First-principles data

At the r2SCAN+rVV10 level, CsSnBrF₂ (Cm) shows an effective mass of holes in the b direction of 3.0 m_e, an a-axis hole effective mass of 3.8 m_e and an effective mass of holes along c* of 29 m_e. At the r2SCAN+rVV10 level, Rb2TeS (Pnma) shows an a-axis hole effective mass of 1.2 m_e, an effective mass of holes in the b direction of 1.4 m_e and an effective mass of holes in the c direction of 7.0 m_e. At the r2SCAN level, potassium zinc phosphide (KZn₄P₃) (R3̄m) shows an effective hole mass parallel to the ab plane of 0.36 m_e and an effective mass of holes in the c direction of 3.0 m_e. According to r2SCAN+rVV10, C18H18N2O8 (P-1) has a hole effective mass at 6° from the normal to the ac plane of 25 m_e. According to r2SCAN+rVV10, (H3O)Cl·H2O (P21/c) has a mh at 4° to [100] of 1.2 m_e, a mh* (4° from c*) of 13 m_e and an effective mass of holes in the b direction of 30 m_e. At the r2SCAN level, zinc scandium aluminum sulfide (ZnScAlS₄) (Imma) shows an a-axis hole effective mass of 0.30 m_e, an effective mass of holes in the c direction of 0.96 m_e and an effective mass of holes in the b direction of 2.7 m_e. According to r2SCAN, HgCrSeO6 (C2) has an effective mass of holes in the b direction of 4.6 m_e, a hole mass 16° off [101] of 5.2 m_e and a hole mass 15° off [101̄] of 37 m_e. According to r2SCAN+rVV10, Sr₃GeH₂ (Cmcm) has an a-axis hole effective mass of 0.53 m_e, an effective mass of holes in the b direction of 2.1 m_e and an effective mass of holes in the c direction of 3.7 m_e. At the r2SCAN+rVV10 level, yttrium indium selenide (YInSe₂) (R3m) shows an effective hole mass parallel to the ab plane of 0.42 m_e and an effective mass of holes in the c direction of 0.15 m_e. At the r2SCAN+rVV10 level, francium tantalum bromide (FrTaBr₆) (C2/c) shows a mh at 6° to [100] of 3.3 m_e, a mh* (6° from c*) of 6.0 m_e and an effective mass of holes in the b direction of 6.4 m_e. According to r2SCAN, copper gallium tungsten oxide (CuGaW₂O₈) (C2/c) has a mh at 2° to [100] of 3.0 m_e, a mh* (2° from c*) of 6.0 m_e and an effective mass of holes in the b direction of 11 m_e. At the r2SCAN level, barium aluminum titanium oxide (BaAl₂TiO₆) (C2/c) shows a hole mass 9° off [101] of 3.5 m_e, an effective mass of holes in the b direction of 17 m_e and a hole mass 11° off [101̄] of 20 m_e. According to r2SCAN+U, MgFe4(PO4)4 (P-1) has an effective mass of holes in the b direction of 8.9 m_e. At the r2SCAN+U level, K₂Cr(CO₃)(PO₄) (P2₁/m) shows an effective mass of holes in the b direction of 3.5 m_e and an a-axis hole effective mass of 8.5 m_e. According to r2SCAN, CaZn₂(O₂)(PO₄)₂ (Pbcn) has an effective mass of holes in the c direction of 7.7 m_e, an effective mass of holes in the b direction of 8.7 m_e and an a-axis hole effective mass of 23 m_e. At the r2SCAN+rVV10 level, Mo₂Te₃Se (P6̄m2) shows an effective hole mass parallel to the ab plane of 0.83 m_e and an effective mass of holes in the c direction of 30 m_e. At the r2SCAN+rVV10 level, NaBiGe₂Cl₈ (P1̄) shows a hole mass 23° off [111̄] of 0.88 m_e, a hole mass 16° off [011] of 1.0 m_e and a hole mass 19° off [11̄0] of 3.0 m_e. At the r2SCAN+rVV10 level, γ′-gallium selenide shows an effective hole mass parallel to the ab plane of 1.5 m_e and an effective mass of holes in the c direction of 0.14 m_e. In experiments on GaSe (phase not stated), the hole mass is 0.8 m_e (in the basal plane) and the hole mass is 0.2 m_e (along c). At the r2SCAN+rVV10 level, FrInP₂S₇ (C2) shows an effective mass of holes in the b direction of 0.90 m_e, a valence-band hole effective mass at an angle of 11° to the reciprocal axis a* of 2.1 m_e and a mh at 11° to [001] of 5.4 m_e. According to r2SCAN+rVV10, FrYMnSe3 (Cmcm) has an effective mass of holes in the b direction of 2.9 m_e, an a-axis hole effective mass of 4.3 m_e and an effective mass of holes in the c direction of 5.0 m_e. At the r2SCAN+rVV10 level, C₁₈H₁₄N₂O₃ (P1̄) shows a hole mass 23° off [110] of 5.5 m_e and a hole mass 10° off [101̄] of 18 m_e. According to r2SCAN+rVV10, rubidium lanthanum neptunium selenide (Rb₂LaNpSe₄) (P2/m) has an effective mass of holes in the b direction of 0.30 m_e and a mh* along [101] of 9.9 m_e. At the r2SCAN+rVV10 level, C28H34N4 (P-1) shows a hole mass 24° off [101] of 20 m_e and a hole mass 12° off [101̄] of 28 m_e. According to r2SCAN, Li2SrSe2 (P-3m1) has an effective hole mass parallel to the ab plane of 0.79 m_e and an effective mass of holes in the c direction of 1.5 m_e.